Computed values

Crystal	Symmetry	Functional	Total spin moment [μB/formula unit]
calcium zinc germanide Ca$_3$Zn$_4$Ge$_4$	Immm	DFT-r2SCAN	0.00
cobalt manganese selenide Co$_3$MnSe$_4$	P$\bar{4}$m2	r²SCAN+rVV10	0.00